Calculated properties

La5Fe2Au (I4/mcm) by DFT-r2SCAN → volume 28.1 Å^3/atom